First-principles data

| Formula | Space group | System | Method | Remark | Result |
|---|---|---|---|---|---|
| manganese vanadium cobalt silicide (MnVCo6Si4) | No. 12 | - | r²SCAN | - | calculated bandgap 0.00 eV |
| lanthanum palladium phosphide (La2PdP2) | No. 194 | - | r²SCAN | - | band center ε_3p − E_F of occupied P states -2.55 eV |
| c-Zr3N4 | No. 220 | conduction electrons | r2SCAN + SOC | The undoped crystal's own electrons and holes change the coefficient by 10 μV/K or more up to 10¹⁸ per cm³ at 900 K, and the second set's often at heavier doping and lower temperature too. Those values hang on the gap, and on giving electrons and holes the same relaxation time. r2SCAN usually makes a gap too narrow. HSE06 gives these bands a gap of 1.53 eV | S at carrier concentration 1e+18 cm⁻³ and T = 900 K -540 μV/K; S at carrier concentration 1e+19 cm⁻³ and T = 900 K -389 μV/K; S at carrier concentration 1e+20 cm⁻³ and T = 900 K -202 μV/K; S at carrier concentration 1e+21 cm⁻³ and T = 900 K -69 μV/K |
| lanthanum rhodium zinc antimonide (La2Rh4ZnSb3) | No. 115 | - | r²SCAN | - | bulk modulus 123 GPa |
| RuIrO4 | Cmmm | - | r²SCAN | - | magnetic moment 0.00 μB per atom |
| Ag2ZnO4 | I41/a | holes | HSE06 + SOC | - | S at carrier concentration 1e+18 cm⁻³ and T = 900 K 823 μV/K; S at carrier concentration 1e+19 cm⁻³ and T = 900 K 625 μV/K; S at carrier concentration 1e+20 cm⁻³ and T = 900 K 426 μV/K; S at carrier concentration 1e+21 cm⁻³ and T = 900 K 228 μV/K |
| In4Se5S | Cm | - | PET-MAD-S 1.6+D3(BJ) (machine-learned potential) | - | maximum zone-centre vibrational frequency of the computational cell 291.9 cm⁻¹; mixing energy relative to In2S3 and In2Se3 in the Cm structure 3.594 meV/atom |
| cobalt nickel arsenide (CoNiAs2) | No. 164 | - | r²SCAN | - | wavelength of the reflectance dip 410 nm; R_min at the reflectivity dip 32 % |